Simulation summary

Calculations on LaIr2Zn5 (Immm) with DFT-r2SCAN yield a real dielectric function ε1(633 nm) of -11 and an imaginary part of the dielectric function at 633 nm of 17.
With DFT-r2SCAN, we obtain for CaAu2In5 (Immm) a real dielectric function ε1(633 nm) of -20 and an imaginary part of the dielectric function at 633 nm of 30.
With DFT-r2SCAN, we obtain for Rh3GeBi2 (Cmc21) a real dielectric function ε1(633 nm) of -1.1 and an imaginary part of the dielectric function at 633 nm of 20.
With DFT-r2SCAN, we obtain for Pd6Cu2Sn (C2/m) a real dielectric function ε1(633 nm) of -12 and an imaginary part of the dielectric function at 633 nm of 20.
With DFT-r2SCAN, we obtain for YSc3Ru2 (P4/mmm) a real dielectric function ε1(633 nm) of 0.37 and an imaginary part of the dielectric function at 633 nm of 13.
Calculations on CaMg2In3 (P6_3/mmc) with DFT-r2SCAN yield a real dielectric function ε1(633 nm) of -26 and an imaginary part of the dielectric function at 633 nm of 22.
With DFT-r2SCAN, we obtain for La3PdN (Pnma) a real dielectric function ε1(633 nm) of -2.6 and an imaginary part of the dielectric function at 633 nm of 11.
Calculations on Ta2V3Mn (P6_3/mmc) with DFT-r2SCAN yield a real dielectric function ε1(633 nm) of 6.1 and an imaginary part of the dielectric function at 633 nm of 37.
With DFT-r2SCAN, we obtain for NbAuB (Cmcm) a real dielectric function ε1(633 nm) of 0.52 and an imaginary part of the dielectric function at 633 nm of 19.
Calculations on VFe2Zn (P4/mmm) with DFT-r2SCAN yield a real dielectric function ε1(633 nm) of 5.5 and an imaginary part of the dielectric function at 633 nm of 35.
With DFT-r2SCAN, we obtain for Sr2Ag2Sn3 (Cmcm) a real dielectric function ε1(633 nm) of 10 and an imaginary part of the dielectric function at 633 nm of 21.
With DFT-r2SCAN, we obtain for VFeRuZn (F-43m) a real dielectric function ε1(633 nm) of 3.7 and an imaginary part of the dielectric function at 633 nm of 34.
With DFT-r2SCAN, we obtain for Ti3AsN (Cmcm) a real dielectric function ε1(633 nm) of -2.1 and an imaginary part of the dielectric function at 633 nm of 21.
With DFT-r2SCAN, we obtain for Sc2MgSiC (P4/mmm) a real dielectric function ε1(633 nm) of 12 and an imaginary part of the dielectric function at 633 nm of 16.
Calculations on SrNi2Rh (R-3m) with DFT-r2SCAN yield a real dielectric function ε1(633 nm) of -6.3 and an imaginary part of the dielectric function at 633 nm of 14.
Calculations on Ag4InAl2 (P3m1) with DFT-r2SCAN yield a real dielectric function ε1(633 nm) of -20 and an imaginary part of the dielectric function at 633 nm of 26.